Simulation summary

- BeHg₃Mg₈Se₁₂ (P1): HSEsol atomic volume 26 Å³ per atom
- ZrSrGeO₅ (C2/c): r2SCAN stiffness matrix element C44 34.4 GPa, stiffness matrix element C55 77.9 GPa, stiffness matrix element C66 43.5 GPa, stiffness matrix element C15 45.6 GPa, stiffness matrix element C25 6.5 GPa, stiffness matrix element C35 -16.8 GPa
- lead hydroxyiodide (Pnma): r2SCAN b-axis hole mass m_h,b 0.60 m0, effective mass of holes in the a direction 2.5 m0, hole effective mass along [001] 5.4 m0
- IrRuSrAs₂ (001) surface (I4̄m2), top layer a half-occupied layer of Sr, then As: r2SCAN WF 1.5 eV
- RhZn7 (Fm-3m): r2SCAN interband part of Im ε(ω) at a photon energy of 0.5 eV 63, interband part of Im ε(ω) at a photon energy of 0.75 eV 37, interband part of Im ε(ω) at a photon energy of 1 eV 19, interband part of Im ε(ω) at a photon energy of 1.25 eV 18, interband part of Im ε(ω) at a photon energy of 1.5 eV 22, interband part of Im ε(ω) at a photon energy of 2 eV 23
- BaSc2S4 (Pnma), holes: r2SCAN + SOC thermoelectric power (TEP) at 300 K with doping of 1e+18 per cubic centimetre 498 μV/K, thermoelectric power (TEP) at 300 K with doping of 1e+19 per cubic centimetre 303 μV/K, thermoelectric power (TEP) at 300 K with doping of 1e+20 per cubic centimetre 133 μV/K, thermoelectric power (TEP) at 300 K with doping of 1e+21 per cubic centimetre 48 μV/K
- half-Heusler PtDySb, oxygen incorporated on the antimony sublattice (O_Sb), under the most favorable growth conditions for the defect: r2SCAN with HSE06 band edges formation energy E_f of the defect with charge +1 for a Fermi level at the top of the valence band 4.58 eV, formation energy E_f of the defect with charge 0 for a Fermi level at the top of the valence band 4.20 eV, formation energy E_f of the defect with charge -1 for a Fermi level at the top of the valence band 4.44 eV, formation energy E_f of the defect with charge -2 for a Fermi level at the top of the valence band 5.36 eV, formation energy E_f of the defect with charge -3 for a Fermi level at the top of the valence band 6.50 eV
- rock-salt BaO (Fm-3m): r2SCAN+rVV10 polycrystalline shear modulus G 38.2 GPa, polycrystalline Young's modulus E 98.7 GPa, orientation-averaged Poisson's ratio 0.292, stiffness matrix element C11 141 GPa, stiffness matrix element C12 48.3 GPa, stiffness matrix element C13 48.3 GPa [measured: shear modulus = 36.7 GPa, Poisson's ratio = 0.297 (rock salt, 298 K, adiabatic, Hill average of single-crystal constants, ultrasonic pulse), C11 = 122 GPa (cubic, single crystal, 298 K), C12 = 48.1 GPa (single crystal, 293 K, ultrasonic)]
- scheelite gadolinium niobate (101) surface, top layer GdO, then O, from the bulk band edges: r2SCAN VBM depth below vacuum 5.8 eV
- TaCu2Ga3 (P4/mmm): vdW-DF2 frequency of the lowest Γ-point optical mode (negative values denote imaginary frequencies) -28.11 cm⁻¹
- Mo₃Hg₈O₁₃ (P2/c): r2SCAN+rVV10 volumetric mass density 8.74 g/cc, energy relative to competing phases 28 meV per atom, cohesive energy per atom 3.78 eV/atom
- Ag₃CuTi₂ (P6̄m2), (112̄0) plane strained biaxially by +1.5%, remaining dimensions unchanged: SevenNet-l3i5 (machine-learned potential) frequency of the lowest Γ-point optical mode (negative values denote imaginary frequencies) -39.69 cm⁻¹
- amorphous Sb11Se82S7: r2SCAN+rVV10 (remark: a learned potential made the glass) specific mass 4.40 g/cc
- ScAgS₂ (R3m): r2SCAN Ag 4d orbital occupancy per atom 9.8, occupied Ag 4d band center relative to the valence band maximum -3.21 eV, Sc 3d orbital occupancy per atom 1.6, S 3p orbital occupancy per atom 4.9, occupied S 3p band center relative to the valence band maximum -2.70 eV
- Ag2BiAlS4 (Pmn21): r2SCAN splitting of the top two valence bands 0.00 eV
- Cu2InGaS4 (I-42m), at 1.5 GPa: r2SCAN electron effective mass 0.14 m0
- Co₂MnSi₀.₇₅Sn₀.₂₅ (Fm3̄m), random alloy: r2SCAN ΔE_f -0.4 eV/atom
- FeCo5Ga2 (I4/mmm), (101) surface: r2SCAN γ_surf 2.1 J/m²
- ferroelectric orthorhombic ZrO₂(110) covered by CrB-type NiB(010): r2SCAN+rVV10 minimum atom–atom distance between film and substrate 1.94 Å, dipole-induced potential shift at the interface 1.35 eV
- germanium selenide (R3̄m): HSE06 + SOC intrinsic electrical conductivity in the a direction divided by the relaxation time at 300 K 0.051 ×10¹⁸ per Ω m s, intrinsic electrical conductivity in the a direction divided by the relaxation time at 600 K 1.1 ×10¹⁸ per Ω m s, intrinsic electrical conductivity in the a direction divided by the relaxation time at 900 K 3.9 ×10¹⁸ per Ω m s, intrinsic c-axis conductivity per unit relaxation time (σ_c/τ) at T = 300 K 0.045 ×10¹⁸ per Ω m s, intrinsic c-axis conductivity per unit relaxation time (σ_c/τ) at T = 600 K 0.82 ×10¹⁸ per Ω m s, intrinsic c-axis conductivity per unit relaxation time (σ_c/τ) at T = 900 K 2.5 ×10¹⁸ per Ω m s
- 2H-tungsten diselenide, chromium incorporated on the tungsten sublattice (Cr_W): r2SCAN+rVV10 with HSE06 band edges (0/−1) defect level above the top of the valence band 1.01 eV, (0/−1) defect level below the bottom of the conduction band 0.49 eV
- SnZnAg (I4/mmm): r2SCAN ρλ along the worst axis 15.5 ×10⁻¹⁶ Ω m²
- CeLiFr₂Br₆ (Fm3̄m): r2SCAN+U spin splitting between the valence band edges 1.31 eV, onset of opposite-spin states above the bottom of the conduction band 0.89 eV
- CoMnScB₂ (I4̄m2): r2SCAN atomic volume 11 Å³ per atom